Computed values

* YTiNbIr₂ [I-4m2]: GGA-PBEsol volume of the conventional unit cell (Z = 2) 194.2 Å³
* Na₂BrCl [R-3m]: r²SCAN volume of the conventional unit cell (hexagonal axes, 12 atoms) 289.6 Å³, volume per atom 24.13 Å³
* BaCdSbF [P4/nmm]: PET-MAD-S 1.6 (machine-learned potential) volume of the conventional unit cell 206.8 Å³, number of formula units Z 2
* LiNiAlF6 [P321]: PBE+U volume of the conventional unit cell 281.9 Å³, number of formula units Z 3, volume per atom 10.44 Å³
* La12CuIr5O36 [P-1]: r²SCAN volume of the conventional unit cell 781.4 Å³, number of atoms in the cell 54, volume per atom 14.47 Å³
* TiAg [R-3m]: EAM (force field) volume of the conventional unit cell (hexagonal axes, 6 atoms) 106.1 Å³
* SmSI [R-3m]: GGA-PBE volume of the conventional unit cell (hexagonal axes, Z = 6) 652.0 Å³
* PdB [P-3m1]: DFT-LDA volume of the conventional unit cell (4 atoms) 42.48 Å³